DFT-r2SCAN predicts that AgCu2MnS4 (I-42m) (at 300 K) has a 50% thermal conductivity accumulation frequency at 100 nm grain size of 37 cm^-1 and a 90% thermal conductivity accumulation frequency at 100 nm grain size of 122 cm^-1.

DFT-r2SCAN predicts that AgGa5Se8 (C2) (at 300 K) has a 50% thermal conductivity accumulation frequency at 100 nm grain size of 37 cm^-1 and a 90% thermal conductivity accumulation frequency at 100 nm grain size of 88 cm^-1.

DFT-r2SCAN gives ZnBe3O4 (I-42m, No. 121) (evaluated at temperature T = 300 K) a 50% thermal conductivity accumulation frequency at 100 nm grain size of 182 cm^-1 and a 90% thermal conductivity accumulation frequency at 100 nm grain size of 492 cm^-1.

r²SCAN+rVV10 gives CaAgTaS4 (Cmcm, No. 63) (evaluated at temperature T = 300 K) a 50% thermal conductivity accumulation frequency at 100 nm grain size of 43 cm^-1 and a 90% thermal conductivity accumulation frequency at 100 nm grain size of 168 cm^-1.

DFT-r2SCAN gives InGaIrO6 (P-31c) (at 300 K) a 50% thermal conductivity accumulation frequency at 100 nm grain size of 81 cm^-1 and a 90% thermal conductivity accumulation frequency at 100 nm grain size of 174 cm^-1.

r²SCAN+rVV10 predicts that AuAsS (Pca21, No. 29) (evaluated at temperature T = 300 K) has a 50% thermal conductivity accumulation frequency at 100 nm grain size of 50 cm^-1 and a 90% thermal conductivity accumulation frequency at 100 nm grain size of 96 cm^-1.

r²SCAN+rVV10 predicts that SbS2 (C2/m, No. 12) (evaluated at temperature T = 300 K) has a 50% thermal conductivity accumulation frequency at 100 nm grain size of 49 cm^-1 and a 90% thermal conductivity accumulation frequency at 100 nm grain size of 126 cm^-1.

r²SCAN+U+rVV10 predicts that CrRhBr6 (C2, No. 5) (evaluated at temperature T = 300 K) has a 50% thermal conductivity accumulation frequency at 100 nm grain size of 46 cm^-1 and a 90% thermal conductivity accumulation frequency at 100 nm grain size of 111 cm^-1.